Calculated properties

| compound | space group | case | method | remark | result |
|---|---|---|---|---|---|
| Mg2Au3Zn4 | C2/m | - | r²SCAN | - | free-carrier plasma energy without interband screening 6.84 eV; minimum Drude plasma frequency over polarization directions 6.12 eV; position of the lowest plasmon resonance 11.14 eV; −ε1/ε2 at 633 nm 0.87; solar-weighted absorptance of an optically thick sample 24 %; visible light transmittance of a 10 nm film 17 % |
| monoclinic hafnium oxide | P2_1/c | Mg_Hf–Y_Hf pair | PBE0 | the host may rearrange around Mg_Hf–Y_Hf(+2); the host may rearrange around Mg_Hf–Y_Hf(+1) | ε(+2/+1) − Ev 0.52 eV |
| film of TiW(110) (Fd-3m) [bcc (110)] on CdZnTe2(100) (P-4m2) [zincblende (110)] | - | - | r2SCAN+rVV10 | - | shortest interfacial contact distance 2.58 Å; interface dipole Δ 0.728 eV |
| FeNbTe4 | Pmn2_1 | - | r2SCAN+rVV10 | - | magnetization 0.082 T; spin polarisation P(EF) 29 % |
| LaNiZn | P-62m | (10-10) surface, ending in La over Ni | r²SCAN | - | E_vac − EF 2.63 eV |
| K4La3PuO8 | R-3m | - | r²SCAN | - | E_above_hull 2 meV per atom; cohesive energy 5.40 eV atom⁻¹; density ρ 5.37 g cm⁻³; ΔHf (incl. SOC) -2.823 eV atom⁻¹ |
| HfSiO4 | I41/amd | B on Si's site next to La on Hf's site | HSE | - | binding energy Eb for Fermi energy at mid-gap (energy released on pairing) -0.08 eV; binding energy Eb for Fermi energy at the conduction band edge (energy released on pairing) -0.08 eV; binding energy Eb for neutral defects (energy released on pairing) 1.71 eV |
| Ba3BeN2S | P4/mmm | - | r²SCAN | - | theoretical bandgap 0.47 eV |